First-principles data

Within DFT-r2SCAN, TiTaNi (Fddd, No. 70) is found to have a n(Ti 3d) per atom summed over filled states of 2.9, a centroid of the occupied Ti 3d PDOS (EF = 0) of -1.67 eV, a n(Ta 5d) per atom summed over filled states of 4.2, a centroid of the occupied Ta 5d PDOS (EF = 0) of -2.10 eV, a n(Ni 3d) per atom summed over filled states of 8.7 and a centroid of the occupied Ni 3d PDOS (EF = 0) of -2.76 eV.
Sc5Ga2As2 (Cmce, No. 64) was studied in DFT-r2SCAN, where its n(Sc 3d) per atom summed over filled states equals 1.8, its centroid of the occupied Sc 3d PDOS (EF = 0) equals -2.09 eV, its n(Ga 4s) per atom summed over filled states equals 1.2, its centroid of the occupied Ga 4s PDOS (EF = 0) equals -6.66 eV, its n(Ga 4p) per atom summed over filled states equals 2.7 and its centroid of the occupied Ga 4p PDOS (EF = 0) equals -2.10 eV.